DFT results

We ran r²SCAN+rVV10 on C6H10Br4FeN2 (space group #11) and found that its computed smallest direct band-gap energy Eg,dir is 0.13 eV.
We ran hybrid DFT (HSE06) on Mn2P4O13 (space group #14) and found that its computed smallest direct band-gap energy Eg,dir is 3.39 eV.
We ran r²SCAN+U on NiHf2O5 (space group #2) and found that its computed smallest direct band-gap energy Eg,dir is 3.17 eV.
We ran hybrid DFT (HSE06) on La3IrO6 (space group #206) and found that its computed smallest direct band-gap energy Eg,dir is 1.87 eV and its density is 7.28 g cm⁻³.
We ran hybrid DFT (HSE06) on K2MnI2Br2 (space group #12) and found that its computed smallest direct band-gap energy Eg,dir is 4.30 eV and its computed energy gap including spin-orbit interaction is 4.04 eV.
When Rb3Sc2F9 (space group #167) is calculated with hybrid DFT (HSE06), the computed smallest direct band-gap energy Eg,dir is 9.13 eV and the computed energy gap including spin-orbit interaction is 9.13 eV.